| formula | space group | system | theory | median mean free path of heat carriers [nm] | median velocity of the phonons responsible for heat conduction [km s⁻¹] | median relaxation time τ of the heat carriers [ps] |
|---|---|---|---|---|---|---|
| double perovskite Sr2MnUO6 | - | T = 600 K | r2SCAN+U | 10 | 2.6 | 3.6 |
| Mg3CdTe4 | P-4m2 | at 300 K | r2SCAN+rVV10 | 120 | 1.8 | 72 |
| monoclinic ordered Hf0.5Zr0.5S3 | Pm | T = 600 K | r2SCAN+rVV10 | 35 | 2.6 | 12 |
| monoclinic GeS | P21/m | T = 300 K | r2SCAN+rVV10 | 19 | 2.1 | 9.2 |
| monoclinic Zn2Sn3O8 | C2/m | T = 600 K | r²SCAN | 68 | 3.2 | 18 |
| trigonal Ba2HOBr | P3m1 | T = 600 K | r2SCAN+rVV10 | 11 | 1.6 | 6.1 |
| LiGe2N3 | Cmc21 | at 600 K | r²SCAN | 78 | 3.9 | 18 |
| tetragonal MgP | P42/mnm | T = 300 K | r²SCAN | 74 | 3.5 | 19 |
| orthorhombic MgFeGaO4 | Imma | T = 300 K | r2SCAN+U | 150 | 4.4 | 30 |
| tetragonal LiCu2SbS4 | I-42m | T = 300 K | r²SCAN | 120 | 2.4 | 41 |
| orthorhombic Sr2Mn2O4Se | Pnma | T = 300 K | r²SCAN | 27 | 2.3 | 11 |
| monoclinic ZnAl2Se2S2 | C2 | T = 300 K | r²SCAN | 150 | 2.8 | 48 |
| monoclinic Zn2P2S7 | C2 | T = 300 K | r²SCAN | 94 | 2.7 | 31 |
| monoclinic Pt3Si | - | T = 300 K | r²SCAN | 8.5 | 1.6 | 5.2 |
| scheelite-type EuMoO4 | - | T = 600 K | r²SCAN | 7.5 | 2.4 | 2.8 |
| orthorhombic La2OTe2 | Ibam | T = 600 K | r2SCAN+rVV10 | 10 | 1.9 | 4.5 |